Computed values

## monoclinic As2 Ga3 In3 P2 Sb2 (space group Cm, #8)
r2SCAN+D3(BJ)-ATM results
unit cell volume (Z = 2): 628.8 Å³

## trigonal As1 B7 P6 (space group P3m1, #156)
DFT (r2SCAN) results
conventional cell volume (28 atoms): 334.9 Å³

## rhombohedral Ba1 O8 Se2 Sr1 (space group R-3, #148)
AM05 results
cell volume (hexagonal axes): 576.1 Å³
number of formula units Z: 3
volume per atom: 16.00 Å³

## rhombohedral B2 Ca1 O6 Sn1 (space group R-3c, #167)
MACE-MPA-0 (machine-learned potential) results
conventional cell volume (hexagonal axes): 689.3 Å³
number of atoms in the cell: 60

## tetragonal Mo1 N2 Si1 (space group P4/mmm, #123)
DFT (PBEsol) results
unit cell volume (4 atoms): 38.74 Å³

## ScAgCl4 (space group P2/m)
PBE+D3(BJ) results
conventional cell volume: 148.0 Å³
number of formula units Z: 1

## tetragonal Ag2 Al2 Pt1 Rh1 Ti2 (space group P-4m2, #115)
DFT (PBEsol) results
unit cell volume (Z = 1): 121.3 Å³

## cubic Co1 Ga1 Sc1 Zn1 (space group F-43m, #216)
DFT (PBEsol) results
unit cell volume (Z = 4): 225.0 Å³

## tetragonal Cd6 Cs2 Te7 (space group P4$_{2}$nm, #102)
r2SCAN+rVV10 results
volume of the unit cell (30 atoms): 1135 Å³
volume per atom: 37.83 Å³

## cubic Ge3 Ti4 (space group I-43d, #220)
DFT (PBEsol) results
unit cell volume (Z = 4): 444.6 Å³
volume per atom: 15.88 Å³

## monoclinic lead(II) titanate (space group P2$_{1}$/m, #11)
PET-MAD-S 1.6+D3(BJ) (machine-learned potential) results
volume of the conventional unit cell (Z = 2): 149.0 Å³

## monoclinic Al1 Ga1 In2 N4 (space group Cm, #8)
DFT (PBE) results
cell volume V (16 atoms): 215.8 Å³
volume per atom: 13.49 Å³

## layered hexagonal scandium(III) nitride
DFT (PBE) results
unit cell volume: 54.12 Å³
number of formula units Z: 2

## monoclinic C$_{18}$H$_{10}$Cl$_{2}$Bi$_{2}$ (space group P2$_{1}$/c, #14)
HSE06+D3 results
unit cell volume (64 atoms): 898.0 Å³

## Ca2La7In3N3 (space group Cmmm)
DFT (PBE) results
cell volume V: 800.4 Å³
number of atoms in the cell: 30

## ScSiS3 (space group R-3)
r2SCAN+rVV10 results
unit cell volume (hexagonal axes, Z = 6): 635.7 Å³

## hexagonal Al2 Nb1 (space group P6/mmm, #191)
PET-MAD-S 1.6 (machine-learned potential) results
cell volume (3 atoms): 48.19 Å³

## trigonal Cu2 Ga1 O4 Sc1 (space group P-3m1, #164)
SevenNet-l3i5+D3(BJ) (machine-learned potential) results
volume of the conventional unit cell: 95.09 Å³
number of formula units Z: 1
volume per atom: 11.89 Å³

## monoclinic lithium iridate (space group C2/m, #12)
DFT (PBE) results
unit cell volume: 321.5 Å³
number of formula units Z: 4
volume per atom: 13.40 Å³

## In2Ga2NAs3 (space group Cm)
HISS results
unit-cell volume (Z = 2): 342.9 Å³

## Ac(OH)2I (space group P21/m)
r2SCAN+rVV10 results
cell volume (Z = 2): 200.2 Å³

## orthorhombic Ge1 Mn5 O8 (space group Imm2, #44)
DFT (r2SCAN) results
cell volume V: 309.7 Å³
number of formula units Z: 2

## RbTiO(AsO4) (space group Pna21)
DFT (PBEsol) results
volume of the conventional unit cell: 953.6 Å³
number of atoms in the cell: 64

## cubic Au1 Ca2 Ga1 (space group Fm-3m, #225)
PET-OMat-S (machine-learned potential) results
volume of the unit cell: 389.6 Å³
number of atoms in the cell: 16
volume per atom: 24.35 Å³